At the DFT (r2SCAN) level, Co6MnTi5 in #65 shows a cell volume (24 atoms) of 314.2 Å³. At the PET-OMAD-S (machine-learned potential) level, As4B3Ga in #215 shows a cell volume (Z = 1) of 125.6 Å³. At the DFT (PBE) level, zinc blende SiSn shows a cell volume of 225.6 Å³ and a number of formula units Z of 4. According to DFT (r2SCAN), BiCLa3 in #221 has a cell volume (Z = 1) of 142.7 Å³. At the r2SCAN+rVV10 level, AgBaFSe in #129 shows a cell volume of 175.9 Å³, a number of atoms in the cell of 8 and a volume per atom of 21.99 Å³. According to DFT (PBEsol), CdIn4La in #123 has a cell volume (6 atoms) of 153.9 Å³. At the bond-order (force field) level, Cd2SeTe in #115 shows a cell volume of 122.5 Å³ and a number of formula units Z of 1. According to SevenNet-0 (machine-learned potential), AgICl6 in Fm-3m has a cell volume of 1132 Å³ and a number of atoms in the cell of 32.